Simulation summary

Task: estimate the EAM (force field) result for Co2NiCu (Imm2).
Answer: unit cell volume (8 atoms) 90.13 Å³